At the r2SCAN+rVV10 level, ThICl in P2₁/m shows a Cl quadrupolar asymmetry parameter ηQ of 0.25.